Calculated properties

Ta-Ni amorphous alloy (27 at.% Ni, balance Ta) by r2SCAN meta-GGA (remark: a learned potential made the glass; some cells are partly ordered) → states at Fermi level 0.85 per eV per atom, bare Sommerfeld coefficient 2.4 ×10⁻⁴ k_B/K per atom
InCoRh₂ (#139) by PBEsol+DMFT → electronic heat capacity coefficient γ 28.636 mJ/(mol K²)
ordered Sr₀.₃₇₅Ca₀.₆₂₅Te (#166) by r2SCAN+rVV10 → vibrational entropy (50 K) 12.6 J/(mol K), vibrational entropy (100 K) 34.8 J/(mol K), vibrational entropy (200 K) 65.0 J/(mol K), vibrational entropy (298 K) 84.0 J/(mol K), vibrational entropy (600 K) 118.4 J/(mol K), vibrational entropy (1000 K) 143.8 J/(mol K)
Na₄B₂O₅ (#15) by r2SCAN meta-GGA → vibrational entropy (50 K) 11 J/(mol K), vibrational entropy (100 K) 53 J/(mol K), vibrational entropy (200 K) 141 J/(mol K), vibrational entropy (298 K) 212 J/(mol K), vibrational entropy (600 K) 364 J/(mol K), vibrational entropy (1000 K) 493 J/(mol K)
Pa₄MgO₁₀ (#87) by r2SCAN meta-GGA → isochoric heat capacity (50 K) 57 J/(mol K), isochoric heat capacity (100 K) 141 J/(mol K), isochoric heat capacity (200 K) 260 J/(mol K), isochoric heat capacity (298 K) 312 J/(mol K), isochoric heat capacity (600 K) 357 J/(mol K), isochoric heat capacity (1000 K) 368 J/(mol K)
Ru2CoNi (P-6m2), (11-20) surface, 6.5 Å film by PBEsol+DMFT → electronic heat capacity coefficient γ 38.256 mJ/(mol K²)
W4Mo3 (I4/mmm) by PBEsol+DMFT → electronic heat capacity coefficient γ 9.611 mJ/(mol K²)
A15 V3Pd (Pm-3n) by r2SCAN meta-GGA → energy above hull 4 meV/atom, cohesive energy 4.69 eV/atom, states at Fermi level 0.87 per eV per atom, unenhanced Sommerfeld coefficient 8.20 mJ/(mol K²), density 7.79 g/cm³
zinc-blende ZnS by r2SCAN+rVV10, harmonic → top of the phonon spectrum by r2SCAN 347 cm⁻¹, vibrational entropy at 298 K by r2SCAN 58.0 J/(mol K), most imaginary phonon (negative, or 0 if there is none) by r2SCAN 0 cm⁻¹, root-mean-square displacement of Zn along one axis at 0 K by r2SCAN with dispersion forces 0.04702 Å, mean frequency of Zn's vibrations by r2SCAN 153 cm⁻¹, mean force constant of Zn by r2SCAN 116 N/m; vs lab value: standard entropy 57.7 J/(mol K) (cubic, 298 K)
TiCu₃Cl₂F₆ (#12) by r2SCAN+U → energy above hull 44 meV/atom, states at Fermi level 0.37 per eV per atom, unenhanced Sommerfeld coefficient 10.3 mJ/(mol K²), density 3.59 g/cm³
Ta₂C (#186) by r2SCAN, harmonic, at constant volume → harmonic heat capacity at 298 K by r2SCAN 59.4 J/(mol K); vs lab value: Ta2C (P-3m1): heat capacity 60.95 J/(mol K) (298.15 K)
Ag₂Pd₉Mo (#123) by r2SCAN meta-GGA → energy above hull 42 meV/atom, cohesive energy 4.07 eV/atom, states at Fermi level 0.87 per eV per atom, unenhanced Sommerfeld coefficient 24.6 mJ/(mol K²), density 11.51 g/cm³
AlAg₃Mg₂ (#63) by r2SCAN meta-GGA → energy above hull 76 meV/atom, cohesive energy 2.71 eV/atom, states at Fermi level 0.27 per eV per atom, unenhanced Sommerfeld coefficient 3.84 mJ/(mol K²), density 6.26 g/cm³
MnPSe₃ (#12) by r2SCAN+rVV10 → vibrational entropy (50 K) 23.0 J/(mol K), vibrational entropy (100 K) 65.0 J/(mol K), vibrational entropy (200 K) 129.0 J/(mol K), vibrational entropy (298 K) 173.0 J/(mol K), vibrational entropy (600 K) 255.5 J/(mol K), vibrational entropy (1000 K) 318.5 J/(mol K)
Ni₄PdCo₃ (#12), -1% isotropic strain within the (100) plane by PBEsol+DMFT → electronic heat capacity coefficient γ 172.80 mJ/(mol K²)
β-Cr2N (P-31m), -2.4% uniaxial strain along [0001] by PBEsol+DMFT → electronic heat capacity coefficient γ 11.619 mJ/(mol K²)